| Crystal | Space group | Method | Result |
|---|---|---|---|
| hexagonal Sn3Au7Y3 | P63/m | r2SCAN | hyperbolic bandwidth 0.00 eV; mean ε2 over 800–2500 nm (interband only, no Drude term) 38 |
| monoclinic ScRbP2S7 | C2 | r2SCAN + SOC | valence-band spin splitting Δ_v 0.00 meV; conduction band spin-splitting energy 1 meV |
| monoclinic LaN3O9 | P21/c | r2SCAN+rVV10 | conduction-band effective mass 4.50 m_e |
| SrGa3(BO3)4 | R32 | r2SCAN | worst-axis resistivity scaling figure of merit ρ_0 × λ 634 ×10⁻¹⁶ Ω m²; current spin polarization -100 % |